Task: estimate the rVV10 result for HfTaSe4 in #12.
Answer: conventional cell volume 290.7 Å³, number of formula units Z 2 and volume per atom 24.22 Å³

Task: estimate the MACE-MPA-0+D3(BJ) (machine-learned potential) result for HfNCl in R-3m.
Answer: unit cell volume (hexagonal axes, Z = 6) 304.3 Å³

Task: estimate the r2SCAN result for CaV2Ru3 in #123.
Answer: conventional cell volume (6 atoms) 92.52 Å³ and volume per atom 15.42 Å³

Task: estimate the PET-OMat-S (machine-learned potential) result for pyrite-type PdSe2.
Answer: volume of the unit cell 247.8 Å³ and number of atoms in the cell 12

Task: estimate the Stillinger-Weber (force field) result for Cd3ZnSe4 in #160.
Answer: unit cell volume (hexagonal axes) 631.7 Å³ and number of formula units Z 3

Q: What does PBEsol give for CaAl2C2 in #164?
A: The volume of the unit cell (Z = 1) is 64.11 Å³.

Q: What does r2SCAN give for W3Hf4MoSi8 in Pm (remark: doubtful: it relaxed to a cell whose proportions differ from the given one's by over 8%)?
A: The unit cell volume is 247.9 Å³, the number of atoms in the cell is 16 and the volume per atom is 15.49 Å³.

Task: estimate the r2SCAN result for NaTaB3 in #166.
Answer: unit cell volume (hexagonal axes, 30 atoms) 347.7 Å³